First-principles data

Calculations on orthorhombic Ca1 H4 Pt1 [Immm] with PET-OMAD-S (machine-learned potential) (remark: doubtful: it relaxed to a cell whose proportions differ from the given one's by over 8%) yield a volume of the conventional unit cell of 124.5 Å³ and a number of formula units Z of 2.

Calculations on FeTi2S4 [Fd-3m] with SevenNet-l3i5 (machine-learned potential) (remark: not the ground state) yield a unit-cell volume of 1002 Å³, a number of atoms in the cell of 56 and a volume per atom of 17.89 Å³.

With r2SCAN+rVV10, we obtain for rhombohedral Te7 Ti3 [R-3m] a conventional cell volume (hexagonal axes, 30 atoms) of 839.4 Å³.

With DFT (PBE), we obtain for tetragonal B2 Be1 Co5 Ta2 [P4/mbm] a volume of the unit cell of 210.0 Å³, a number of formula units Z of 2 and a volume per atom of 10.50 Å³.

Calculations on Hf4Ti4BiAsSb2 [Amm2] with HSE03 yield a conventional cell volume of 472.1 Å³ and a number of formula units Z of 2.

With hybrid DFT (HSE06), we obtain for RbSrRhF6 [P312] a cell volume of 157.1 Å³, a number of atoms in the cell of 9 and a volume per atom of 17.45 Å³.

With DFT (r2SCAN), we obtain for LaRh3O6 [C2/m] a unit cell volume of 267.2 Å³ and a number of formula units Z of 2.

Calculations on chalcopyrite cadmium silicon arsenide with PET-OMat-S (machine-learned potential) yield a cell volume (Z = 4) of 397.1 Å³.

Calculations on rhombohedral Al5 As4 Sb1 [R3m] with HISS yield a unit-cell volume (hexagonal axes) of 715.7 Å³, a number of formula units Z of 3 and a volume per atom of 23.86 Å³.

With BLYP, we obtain for monoclinic In2 Li2 S6 Si1 [Cc] a cell volume V (Z = 4) of 1079 Å³.

Calculations on cubic Ca1 S27 Zn26 [F-43m] with DFT (r2SCAN) yield a unit cell volume (216 atoms) of 4305 Å³.

Calculations on beta-LiAl [Fd-3m] with DFT (r2SCAN) yield a cell volume of 256.8 Å³ and a number of atoms in the cell of 16.

With SevenNet-0 (machine-learned potential), we obtain for orthorhombic La1 Pt1 [Cmcm] a unit cell volume of 204.4 Å³, a number of formula units Z of 4 and a volume per atom of 25.55 Å³.

With DFT (PBE), we obtain for LiMn5Ge2 [I-42d] a cell volume V of 388.5 Å³ and a number of formula units Z of 4.

With EAM (force field), we obtain for TaMo5 [Cmmm] a unit-cell volume of 191.1 Å³, a number of atoms in the cell of 12 and a volume per atom of 15.93 Å³.

Calculations on hexagonal Al1 Lu1 Pt1 [P-62m] with DFT (PBE) yield a unit cell volume of 172.2 Å³, a number of formula units Z of 3 and a volume per atom of 19.13 Å³.

With rev-vdW-DF2, we obtain for TiSe5 [Cmcm] a volume of the conventional unit cell of 581.1 Å³ and a number of formula units Z of 4.

With optB86b-vdW, we obtain for Nb7Cr [I4/mmm] a unit cell volume of 274.6 Å³ and a number of atoms in the cell of 16.

With r2SCANh, we obtain for Ga15TiSn7IrO40 [P1] a unit cell volume of 759.7 Å³ and a number of formula units Z of 1.

Calculations on HgZnSe2 [R3m] with r2SCAN+rVV10 yield a conventional cell volume (hexagonal axes, 12 atoms) of 306.5 Å³.

With r2SCAN+rVV10, we obtain for monoclinic As16 Hg7 Zr1 [C2] a unit cell volume of 1149 Å³, a number of atoms in the cell of 48 and a volume per atom of 23.93 Å³.

Calculations on Zr3Ti2Sb3Se [P63/mcm] with DFT (r2SCAN) yield a cell volume of 366.5 Å³ and a number of formula units Z of 2.

Calculations on tetragonal Cd3 Hg2 Te5 [I-4m2] with MS1 yield a conventional cell volume of 698.3 Å³ and a number of formula units Z of 2.

Calculations on tetragonal Hf2 Mg1 O6 Sr1 [I-42m] with SevenNet-0 (machine-learned potential) yield a cell volume of 259.2 Å³, a number of atoms in the cell of 20 and a volume per atom of 12.96 Å³.

Calculations on orthorhombic B6 Ni3 Y2 [Cmmm] with DFT (PBEsol) yield a unit cell volume of 225.9 Å³, a number of formula units Z of 2 and a volume per atom of 10.27 Å³.

With r2SCAN+rVV10, we obtain for orthorhombic Ag1 K2 S4 Ta1 [Fddd] a volume of the conventional unit cell (Z = 8) of 1729 Å³.

With r2SCAN+rVV10, we obtain for monoclinic Ir1 Pd2 Te4 [P2/m] a cell volume V of 161.1 Å³ and a number of formula units Z of 1.

Calculations on hexagonal As4 Mo2 Ta1 W1 [P-6m2] with SevenNet-l3i5 (machine-learned potential) yield a volume of the conventional unit cell of 164.0 Å³ and a number of formula units Z of 1.

Calculations on monoclinic Bi8 Ga15 P8 Ru1 [C2] with r2SCAN+rVV10 yield a volume of the conventional unit cell (64 atoms) of 1589 Å³ and a volume per atom of 24.83 Å³.

With DFT-LDA, we obtain for cubic BaF2 [Fm-3m] a cell volume V (Z = 4) of 224.3 Å³.

With DFT (PBEsol), we obtain for MgGeSb2 [R-3m] a cell volume (hexagonal axes, 12 atoms) of 292.2 Å³ and a volume per atom of 24.35 Å³.

With r2SCAN+rVV10, we obtain for rhombohedral B6 O12 Po1 [R-3] a cell volume V (hexagonal axes) of 692.0 Å³ and a number of atoms in the cell of 57.